DFT results

According to r2SCAN+U, VCoMg14O16 in No. 123 has a density of states effective mass for electrons of 20 m0, a CB effective density of states at 300 K of 2.2e+21 per cm³, a separation between the lowest conduction band and the next one of the same spin of 1.09 eV, an effective hole mass for density of states calculations of 28 m0, a hole effective density of states (Nv) at 300 K of 3.7e+21 per cm³ and a valence-band separation Ev1 − Ev2 within the VBM spin channel of 0.00 eV.

According to r2SCAN+rVV10, a Pt substitutional on Cu (PtCu) (site 2 of 2) in Zn10Cu2Mg in No. 2 (1 in 4) has an electronic density of states near the Fermi level (within about 0.4 eV) of 0.260 states/eV per atom.

At the r2SCAN+U level, SrCo2P2O8 in No. 2 shows an average Sr Bader charge of 1.71 e, an average Co Bader charge of 1.43 e, an average P Bader charge of 3.87 e and an average O Bader charge of -1.54 e.

At the r2SCAN+rVV10 level, PuLiCs2Br6 in No. 164 shows a size of the spin moment per plutonium atom with spin-orbit interaction included of 4.61 μ_B.